{"formula": "NaScGaZr2N5", "sg": "R3m", "xc": "r2SCAN", "volume of the conventional unit cell (hexagonal axes, 30 atoms) [Å³]": 372.6}
{"formula": "InSeH", "sg": "Pm", "xc": "PET-OMAD-S+D3(BJ) (machine-learned potential)", "remark": "doubtful: it relaxed to a cell whose proportions differ from the given one's by over 8%", "volume of the conventional unit cell (6 atoms) [Å³]": 130.4}
{"formula": "NbCo2B4", "sg": "Immm", "xc": "r2SCAN", "volume of the conventional unit cell (14 atoms) [Å³]": 117.3}
{"formula": "Mo5NiP2", "sg": "I4/mcm", "xc": "r2SCAN+rVV10", "volume of the conventional unit cell (Z = 4) [Å³]": 441.9}
{"formula": "Y2SeOF2", "sg": "P4mm", "xc": "PBEsol", "volume of the conventional unit cell (Z = 1) [Å³]": 93.42}
{"formula": "UB9", "sg": "R-3m", "xc": "PBE", "volume of the conventional unit cell (hexagonal axes) [Å³]": 510.0, "number of formula units Z": 6}
{"formula": "NbPt8Zn2", "sg": "C2/m", "xc": "r2SCAN", "volume of the conventional unit cell (Z = 2) [Å³]": 332.9, "volume per atom [Å³]": 15.13}
{"formula": "Ba2SrTi3O9", "sg": "Pmm2", "xc": "SevenNet-l3i5 (machine-learned potential)", "volume of the conventional unit cell (15 atoms) [Å³]": 196.4}
{"formula": "TaO", "sg": "R-3m", "xc": "r2SCAN", "volume of the conventional unit cell (hexagonal axes) [Å³]": 65.92, "number of formula units Z": 3, "volume per atom [Å³]": 10.99}
{"formula": "Ta3C2As", "sg": "P63/mmc", "xc": "PET-OMat-S (machine-learned potential)", "volume of the conventional unit cell [Å³]": 159.2, "number of formula units Z": 2}
{"formula": "Li2VO2N", "sg": "C2/m", "xc": "r2SCAN+rVV10", "volume of the conventional unit cell (24 atoms) [Å³]": 257.5}
{"formula": "(SO2)(Cl2)2", "sg": "Fdd2", "xc": "r2SCAN+D4", "volume of the conventional unit cell [Å³]": 1401, "number of formula units Z": 8, "volume per atom [Å³]": 25.01}
{"formula": "Cs3SnPb2Br9", "sg": "P-3m1", "xc": "PBE", "volume of the conventional unit cell [Å³]": 637.1, "number of formula units Z": 1}
{"formula": "GeHf3O8", "sg": "P2/m", "xc": "PET-OMAD-S (machine-learned potential)", "volume of the conventional unit cell [Å³]": 139.6, "number of atoms in the cell": 12}
{"formula": "MgAuAl", "sg": "F-43m", "xc": "PBE", "volume of the conventional unit cell [Å³]": 242.8, "number of atoms in the cell": 12}
{"formula": "Kr", "sg": "Im-3m", "xc": "vdW-DF3-opt1", "volume of the conventional unit cell (2 atoms) [Å³]": 86.07}
{"formula": "AgScSe2", "sg": "P4/mmm", "xc": "MACE-MPA-0 (machine-learned potential)", "volume of the conventional unit cell (Z = 1) [Å³]": 86.65}
{"formula": "CaNiN", "sg": "P42/mmc", "xc": "LDA", "volume of the conventional unit cell (Z = 2) [Å³]": 82.94, "volume per atom [Å³]": 13.82}
{"formula": "monoclinic TlGaSe2", "xc": "revTPSS", "volume of the conventional unit cell [Å³]": 1811, "number of formula units Z": 16}
{"formula": "MnPtF6", "sg": "R-3", "xc": "PBEsol", "remark": "not the ground state", "volume of the conventional unit cell (hexagonal axes) [Å³]": 328.0, "number of atoms in the cell": 24}
{"formula": "FeBiI", "sg": "Pmn21", "xc": "PBE", "remark": "doubtful", "volume of the conventional unit cell [Å³]": 161.8, "number of atoms in the cell": 6, "volume per atom [Å³]": 26.96}
{"formula": "Rb2PdHg2Cl8", "sg": "C2/m", "xc": "PBEsol", "volume of the conventional unit cell [Å³]": 714.5, "number of formula units Z": 2}
{"formula": "Cd4SSe2Te", "sg": "Cm", "xc": "LDA", "volume of the conventional unit cell [Å³]": 445.8, "number of formula units Z": 2, "volume per atom [Å³]": 27.86}
{"formula": "Nb2Co5NiAl4", "sg": "I4/mmm", "xc": "PBEsol", "volume of the conventional unit cell [Å³]": 290.4, "number of atoms in the cell": 24}